Computed values

Calculations on C24H10Br2F8N4 (space group P-1) with r2SCAN+rVV10 shifted to the HSE06 gap yield a theoretical energy difference ΔE (absorption onset minus band gap) of 0.15 eV, an optical absorption edge at 10 μm⁻¹ (direct transitions only) of 3.00 eV, a direct contribution to the absorption coefficient at 589 nm of 0.00 per μm and an ideal solar cell efficiency for a 0.5 μm thick absorber with direct absorption only of 5.5 %.

Calculations on RbAgZnTe2 (space group Cmme) with r2SCAN+rVV10 shifted to the HSE06 gap yield a theoretical energy difference ΔE (absorption onset minus band gap) of 0.27 eV, an optical absorption edge at 10 μm⁻¹ (direct transitions only) of 3.02 eV, a direct contribution to the absorption coefficient at 589 nm of 0.00 per μm and an ideal solar cell efficiency for a 0.5 μm thick absorber with direct absorption only of 8.3 %.

Calculations on TiV2O6 (space group Cm) with r2SCAN+U shifted to the HSE06 gap yield a theoretical energy difference ΔE (absorption onset minus band gap) of 0.11 eV, an optical absorption edge at 10 μm⁻¹ (direct transitions only) of 2.90 eV, a direct contribution to the absorption coefficient at 589 nm of 0.00 per μm and an ideal solar cell efficiency for a 0.5 μm thick absorber with direct absorption only of 7.4 %.

With r2SCAN+U shifted to the HSE06 gap, we obtain for CsFePaO5 (space group C2/c) a theoretical energy difference ΔE (absorption onset minus band gap) of 0.03 eV, an optical absorption edge at 10 μm⁻¹ (direct transitions only) of 1.99 eV, a direct contribution to the absorption coefficient at 589 nm of 18 per μm and an ideal solar cell efficiency for a 0.5 μm thick absorber with direct absorption only of 27.9 %.

With r2SCAN+rVV10 shifted to the HSE06 gap, we obtain for SiTe2 (space group I-42d) a theoretical energy difference ΔE (absorption onset minus band gap) of 0.84 eV, an optical absorption edge at 10 μm⁻¹ (direct transitions only) of 2.67 eV, a direct contribution to the absorption coefficient at 589 nm of 0.00 per μm and an ideal solar cell efficiency for a 0.5 μm thick absorber with direct absorption only of 9.3 %.

Calculations on CsRb2TaPo4 (space group I-42m) with r2SCAN+rVV10 shifted to the HSE06 gap yield a theoretical energy difference ΔE (absorption onset minus band gap) of 0.05 eV, an optical absorption edge at 10 μm⁻¹ (direct transitions only) of 2.24 eV, a direct contribution to the absorption coefficient at 589 nm of 7.7 per μm and an ideal solar cell efficiency for a 0.5 μm thick absorber with direct absorption only of 27.1 %.

With r2SCAN shifted to the HSE06 gap, we obtain for LiMnHfS4 (space group Imma) a theoretical energy difference ΔE (absorption onset minus band gap) of 0.15 eV, an optical absorption edge at 10 μm⁻¹ (direct transitions only) of 1.30 eV, a direct contribution to the absorption coefficient at 589 nm of 11 per μm and an ideal solar cell efficiency for a 0.5 μm thick absorber with direct absorption only of 27.6 %.

With r2SCAN+U shifted to the HSE06 gap, we obtain for LiV2O5 (space group Pmn2_1) a theoretical energy difference ΔE (absorption onset minus band gap) of 0.12 eV, an optical absorption edge at 10 μm⁻¹ (direct transitions only) of 2.70 eV, a direct contribution to the absorption coefficient at 589 nm of 0.00 per μm and an ideal solar cell efficiency for a 0.5 μm thick absorber with direct absorption only of 6.3 %.